La₅Au₂As in Pbam by r2SCAN+rVV10 => density 7.94 g/cm³, energy above competing phases 105 meV/atom, cohesive energy 4.79 eV/atom, states at Fermi level 0.99 per eV per atom
RbAuTe2 in P4/mbm by r2SCAN+rVV10 => density 6.43 g/cm³, energy above competing phases -21 meV/atom, cohesive energy 3.01 eV/atom
CaNi₂Al₃ in P6/mmm by r2SCAN meta-GGA => density 4.09 g/cm³, energy above competing phases 80 meV/atom, cohesive energy 4.17 eV/atom, states at Fermi level 0.63 per eV per atom
ZnMn₂N₃ in Immm by r2SCAN meta-GGA => density 6.52 g/cm³, cohesive energy 4.05 eV/atom, states at Fermi level 0.237 per eV per atom
BaSrFe₂Co₂P₄ in C222, 1 + 1 superlattice by r2SCAN meta-GGA => density 5.641 g/cm³, mean distance to the nearest neighbour 2.400 Å, lattice constant a 5.278 Å, lattice constant b 12.22 Å, lattice constant c 5.277 Å, mean distance from Ba to its 20 nearest neighbours 3.485 Å
Ti₃W₄B₈ in Imm2 by r2SCAN meta-GGA => density 10.79 g/cm³, energy above competing phases 12 meV/atom, cohesive energy 7.13 eV/atom, states at Fermi level 0.26 per eV per atom
Ba₃Sr₂Ag in Immm by r2SCAN meta-GGA => density 3.38 g/cm³
Ca₃Ga₃Al in C2/m by r2SCAN meta-GGA => density 3.49 g/cm³, energy above competing phases 4 meV/atom, cohesive energy 3.14 eV/atom, states at Fermi level 0.50 per eV per atom
BaAuP in P6₃/mmc by r2SCAN meta-GGA => density 7.84 g/cm³, energy above competing phases -71 meV/atom, cohesive energy 3.98 eV/atom, states at Fermi level 0.07 per eV per atom
amorphous Se₀.₆₄Ge₀.₃In₀.₀₆ by r2SCAN+rVV10 (remark: a learned potential made the glass) => density 4.386 g/cm³, Young's modulus 17.931 GPa, mean coordination 2.770, mean bond length 2.432 Å, formation energy -0.247 eV/atom
FeIrAl₂ in Fm3̄m by r2SCAN meta-GGA => density 9.86 g/cm³, energy above competing phases 40 meV/atom, states at Fermi level 0.57 per eV per atom
Ba₃CaGeN₄ in P2₁/c by r2SCAN meta-GGA => density 5.56 g/cm³, energy above competing phases 73 meV/atom, cohesive energy 4.18 eV/atom
Ca₃RuN₃ in P6₃/m by r2SCAN meta-GGA => density 3.80 g/cm³
amorphous silicon lanthanum oxynitride (La/(Si+La) = 0.11, N/(N+O) = 0.06) by r2SCAN+rVV10 (remark: a learned potential made the glass) => density 2.865 g/cm³, Young's modulus 76.918 GPa, mean coordination of the cations 4.248, mean bond length 1.778 Å, formation energy -2.923 eV/atom
CeBe₁₃ in Fm3̄c by r2SCAN meta-GGA => density 3.12 g/cm³ [experiment: density 3.041 g/cm³ (X-ray density)]
amorphous Hf₀.₅₆Ta₀.₄₄O₂.₂₂ by r2SCAN+rVV10 (remark: a learned potential made the glass) => density 8.395 g/cm³, Young's modulus 108.473 GPa, mean coordination of the cations 5.984, mean bond length 2.043 Å, formation energy -3.381 eV/atom
amorphous Si89P11 oxide by r2SCAN+rVV10 (remark: a learned potential made the glass) => density 2.312 g/cm³, Young's modulus 68.267 GPa, mean coordination of the cations 4.010, mean bond length 1.612 Å, formation energy -2.882 eV/atom
Cd6Te5Se in Cm by HSE06 hybrid DFT => density 5.624 g/cm³, mean distance to the nearest neighbour 2.781 Å, lattice constant a 22.68 Å, lattice constant b 4.590 Å, lattice constant c 7.947 Å, β of the conventional cell 96.67 °
Sc₆SnSiO₂ in Fm3̄m by r2SCAN meta-GGA => density 4.462 g/cm³, mean distance to the nearest neighbour 2.366 Å, lattice constant a 8.741 Å, mean distance from Sn to its 12 nearest neighbours 3.090 Å, mean distance from Si to its 12 nearest neighbours 3.090 Å
PbLa₂S₄ in Fd3̄m by r2SCAN meta-GGA => density 4.58 g/cm³, energy above competing phases 90 meV/atom, cohesive energy 5.10 eV/atom
Rb₂Al₂Sb₃ in Pbca by r2SCAN+rVV10 => density 4.11 g/cm³, energy above competing phases 180 meV/atom, cohesive energy 2.78 eV/atom
pseudobrookite-type Sc₂TiO₅ by r2SCAN meta-GGA => density 3.62 g/cm³, cohesive energy 7.02 eV/atom
amorphous Al₀.₆Zn₀.₂₇P₀.₁₃O₁.₄₉ by r2SCAN+rVV10 (remark: a learned potential made the glass) => density 3.45 g/cm³
CuNbVO₆ in P1 by GGA-PBEsol => density 4.217 g/cm³, mean distance to the nearest neighbour 1.793 Å, lattice constant a 3.713 Å, lattice constant b 4.982 Å, lattice constant c 6.836 Å, mean distance from V to its 5 nearest neighbours 1.834 Å
ScNbFeAl₃ in R3̄m by r2SCAN meta-GGA => density 4.74 g/cm³, cohesive energy 4.73 eV/atom, states at Fermi level 0.457 per eV per atom
tetragonal Fe2B in I4/mcm by r2SCAN meta-GGA => density 7.41 g/cm³, energy above competing phases -28 meV/atom, cohesive energy 5.42 eV/atom, states at Fermi level 0.51 per eV per atom [experiment: density 7.32 g/cm³ (tetragonal)]
Ti₂Ge₂N in P6₃/mmc by GGA-PBEsol => density 6.20 g/cm³, energy above competing phases 66 meV/atom, states at Fermi level 0.59 per eV per atom
BaBiBS₄ in C2/m by r2SCAN meta-GGA => density 4.50 g/cm³
sodium niobate (NaNbO₃) in Pmn2₁ by r2SCAN meta-GGA => density 4.60 g/cm³ [experiment: NaNbO3 (orthorhombic, Pbcm): density 4.55 g/cm³]
AgMnFeO₄ in P2/c by r2SCAN+U => density 5.07 g/cm³
amorphous Zr56Ti44 oxide by r2SCAN+rVV10 (remark: a learned potential made the glass) => density 4.84 g/cm³
Ca5Au4Tl in P4/mmm by r2SCAN meta-GGA => density 8.051 g/cm³, mean distance to the nearest neighbour 3.146 Å, lattice constant a 3.625 Å, lattice constant c 18.72 Å, mean distance from the Tl site to its 14 nearest neighbours 3.526 Å